Task: estimate the DFT (r2SCAN) result for a substitutional palladium impurity at the niobium site (Pd_{Nb}) in hexagonal niobium diboride (1 out of 8) (remark: doubtful: it includes the strain energy of another functional's geometry).
Answer: substitution energy E_sub 3.37 eV

Q: What does DFT (r2SCAN) give for La2PdPtSi4 in Amm2?
A: The compression modulus is 118 GPa.

Task: estimate the PET-OMAD-S (machine-learned potential) result for rhombohedral Ge2 La2 Se1 in R-3m, rhombohedral (at a pressure of 2 GPa).
Answer: mean atomic volume 24.5 A^3/atom

Task: estimate the DFT (r2SCAN) result for monoclinic palladium diarsenide in C2/c, monoclinic.
Answer: shear modulus G 46.3 GPa, Young's modulus of elasticity 118 GPa, ν 0.28, ρ 7.12 g/cm3, bulk modulus (K) 71.8 GPa and universal anisotropy index A^U 3.2
Measurements on PdAs2 (pyrite, Pa-3) find a density of 7.93 g/cm³ (single crystal, calculated from the measured unit cell).

Q: What does DFT (r2SCAN) give for tetragonal intermetallic Hf2FeAl in P4/mmm, tetragonal?
A: The unscreened plasma frequency is 2.90 eV, the RMS Fermi velocity is 3.34 ×10⁵ m/s, the ρλ is 21.4 ×10⁻¹⁶ Ω m², the lowest Drude plasma frequency is 2.12 eV, the largest principal plasma frequency is 3.22 eV and the electrical resistivity times electron mean free path (ρ·λ) for transport along the best axis is 17.9 ×10⁻¹⁶ Ω m².

Q: What does DFT (r2SCAN) give for rhombohedral scandium rhodium silicide (ScRh3Si7) in R-3c, rhombohedral?
A: The unscreened intraband plasma energy is 1.74 eV, the lowest principal unscreened plasma frequency is 1.19 eV, the first (lowest) plasmon energy is 20.55 eV, the percentage of solar radiation absorbed by an opaque slab is 50 %, the light transmittance τv of a 10 nm layer is 20 % and the bandwidth of hyperbolic dispersion is 0.00 eV.

Q: What does r²SCAN, with independent particles give for tetragonal intermetallic Cd6In in P4/mmm, tetragonal?
A: The film k at 193 nm is 1.34 and the film refractive index at 193 nm is 0.17.

Q: What does HSE06@PBE give for an isolated sheet of ordered SnS0.5Se0.5?
A: The EA is 3.05 eV.

Q: What does DFT (r2SCAN) give for RuIr3Si2 in Pmc21?
A: The small-sphere absorption in water over the 400–700 nm range is 11 μm²/μm³ and the small-sphere absorption in water over the 700–1350 nm range is 3.8 μm²/μm³.

Q: What does PBE+D3 give for LaB6 in Pm-3m?
A: The c33 is 492 GPa, the c44 is 94.7 GPa and the c66 is 94.7 GPa.
When it is measured, the C44 is 84 GPa (single crystal, 200 K, ultrasonic).

Task: estimate the DFT (r2SCAN) result for tetragonal intermetallic CrPt6In in P4/mmm, tetragonal.
Answer: Js 0.26 T and spin polarization at EF 45 %

Task: estimate the r²SCAN+U result for monoclinic barium yttrium iron oxide (Ba2YFeO5) in P2_1/c, monoclinic.
Answer: average vibrational frequency of the barium atoms 97 1/cm, average vibrational frequency of the yttrium atoms 195 1/cm, average vibrational frequency of the iron atoms 282 1/cm and average vibrational frequency of the oxygen atoms 350 1/cm